MgCdY6Al4 (P4/mmm) | AM05 (remark: doubtful: it includes the strain energy of another functional's geometry) | formation energy -0.37 eV/atom
MgWSe4 (C2/c, #15) | DFT-LDA (remark: doubtful: it includes the strain energy of another functional's geometry) | formation energy -0.42 eV/atom
Hf2CoSn2 (C2/m) | r2SCAN meta-GGA | formation energy -0.30 eV/atom
huntite-type YFe3(BO3)4 (R32, #155) | r²SCAN+U | formation energy -2.50 eV/atom
SrAgNbO4 (C2/c) | r2SCAN meta-GGA | formation energy -2.48 eV/atom
CoPt2Al2 (Imm2) | r2SCAN meta-GGA | formation energy -0.50 eV/atom
hexagonal NbSi2 | PET-OMat-S (machine-learned potential) | formation energy -0.54 eV/atom [lab value: formation enthalpy = -138 kJ/mol (298 K)]
LiAlTi2N4 (P2/m, #10) | r2SCAN meta-GGA | formation energy -1.49 eV/atom